{"compound": "scheelite lutetium orthoniobate", "space_group": "I4_1/a, #88", "system": "+2.4% (001) biaxial strain", "method": "DFT-HSE06", "strain normal to the (001) plane [%]": -1.418}
{"compound": "V4GaGe", "space_group": "P4/mmm, #123", "system": "+1% (001) biaxial strain", "method": "DFT-r2SCAN", "strain normal to the (001) plane [%]": -0.724}
{"compound": "ScAg2O4", "space_group": "I41/a", "system": "+1% biaxial strain in the (001) plane", "method": "DFT-r2SCAN", "strain normal to the (001) plane [%]": -0.821}
{"compound": "Hf3Ga2", "space_group": "P4/mbm", "system": "+1% biaxial strain in the (001) plane", "method": "DFT-r2SCAN", "strain normal to the (001) plane [%]": -1.644}
{"compound": "TiRh4Al5", "space_group": "P4/mmm, #123", "system": "-1.5% (001) biaxial strain", "method": "DFT-r2SCAN", "strain normal to the (001) plane [%]": 1.937}
{"compound": "AlB3N4", "space_group": "P-4m2, #115", "system": "+1.2% (001) biaxial strain", "method": "DFT-r2SCAN", "strain normal to the (001) plane [%]": -0.620}
{"compound": "Ti3Co5Al2", "space_group": "P4/mmm", "system": "+1.2% biaxial strain in the (001) plane", "method": "DFT-PBEsol", "strain normal to the (001) plane [%]": -1.167}